Simulation summary

| crystal | method | theoretical bandgap energy [eV] | expt. |
|---|---|---|---|
| α-quartz SiO2 | GGA-PBEsol | 5.70 | band gap = 9.0 eV (quartz, approximate) |